DFT results

We ran r2SCAN+rVV10 on CaF2-type NiSi2(111)/orthorhombic SrZnO2(001) and found that its shortest nearest-neighbour distance across the interface is 1.75 Å and its interfacial dipole shift is 2.22 eV.
When Sc4ZnC2S in P-6m2 is calculated with r²SCAN, the mean Bader effective charge Q_B of Sc is 1.70 e, the mean Bader effective charge Q_B of Zn is -0.99 e, the mean Bader effective charge Q_B of C is -2.21 e and the mean Bader effective charge Q_B of S is -1.39 e.
We ran r²SCAN on zircon-type YAsO4 in I41/amd and found that its mean force-constant self-term for Y is 230 N/m, its mean force-constant self-term for As is 805 N/m and its mean force-constant self-term for O is 269 N/m.
We ran r²SCAN on SrMgIn2Ga2 in P-3m1 and found that its formation energy per atom is -0.32 eV/atom.
We ran HSE on cubic Np2N3 in #206 and found that its theoretical band gap E_g is 0.00 eV.
When tetragonal BaCaSb in #139 is calculated with r2SCAN+rVV10, the average volume per atom is 37.3 Å^3/atom.
When monoclinic TaW in #11 is calculated with r²SCAN, the single-crystal elastic constant C11 is 318 GPa, the single-crystal elastic constant C12 is 220 GPa, the single-crystal elastic constant C13 is 204 GPa, the single-crystal elastic constant C22 is 358 GPa, the single-crystal elastic constant C23 is 205 GPa and the single-crystal elastic constant C33 is 380 GPa.
We ran r2SCAN+rVV10 on triclinic C20H16FeN6O10 in #2 and found that its magnetic moment at the Fe site is 3.50 Bohr magnetons.
When hexagonal TiVIr6 in #187 (at 20 GPa) is calculated with r2SCAN+D3(BJ), the average volume per atom is 13.2 Å^3/atom.
We ran r2SCAN+D3(BJ) on TaS2H in R3m and found that its average volume per atom is 15.0 Å^3/atom.
We ran r2SCAN+rVV10 on C7H8N2OS in P21/c and found that its d_NN(H–N) is 1.04 Å, its d_NN(C–H) is 1.08 Å, its d_NN(C–O) is 1.23 Å, its d_NN(C–N) is 1.31 Å and its d_NN(C–S) is 1.72 Å.
When orthorhombic Rb2TlMgF5 in #71 is calculated with r2SCAN shifted to the HSE06 gap, the long-wavelength limit of the optical refractive index n_∞ is 1.58, the electronic dielectric constant is 2.50, the real part of the complex refractive index at 589 nm is 1.60, the Δn (long-wavelength limit) is 0.010, the optical anisotropy Δn (589 nm) is 0.011 and the constringence is 46.
When RbLiO in Pnma (at 300 K) is calculated with r²SCAN, the ω at 50% κ_ph accumulation is 106 cm^-1 and the ω at 90% κ_ph accumulation is 400 cm^-1.
When the point defect Er_Ca in ekanite (Ca2ThSi8O20) (in the growth limit that most favours this defect) is calculated with r2SCAN with HSE06 band edges, the charge-state +1 formation energy (E_F at the VB maximum) is -3.95 eV, the charge-state 0 formation energy (E_F at the VB maximum) is 2.00 eV and the charge-state -1 formation energy (E_F at the VB maximum) is 8.64 eV.
When Rb3BiF7 in Cm is calculated with r²SCAN, the average volume of rubidium atoms by Bader partitioning is 26.7 Å^3, the average volume of bismuth atoms by Bader partitioning is 14.2 Å^3 and the average volume of fluorine atoms by Bader partitioning is 17.1 Å^3.
When rhombohedral NaMn2AsO6 in #146 is calculated with r2SCAN+U, the N_v at 300 K is 1.3e+20 cm⁻³, the splitting between the top valence band and the next same-spin band is 0.35 eV and the energy separation between the spin-up and spin-down valence-band maxima is 1.70 eV.